## monolayer MoSe₂–Si₀.₆Y₀.₄O₁.₈ interface
dielectric-dependent PBE0 results
remark: a learned potential made the glass; this method failed its lab check
calculated insulator band gap: 7.609 eV

## amorphous La0.7Al0.3O1.5 on 4H-SiC
dielectric-dependent PBE0 results
remark: a learned potential made the glass
calculated insulator band gap: 5.506 eV

## InAlAs₂–Hf₀.₈Ga₀.₂O₁.₉ interface
dielectric-dependent PBE0 results
remark: a learned potential made the glass; this method failed its lab check
calculated insulator band gap: 5.718 eV

## amorphous Mg0.7Al0.3O1.15 on GaN
dielectric-dependent PBE0 results
remark: a learned potential made the glass
calculated insulator band gap: 6.15 eV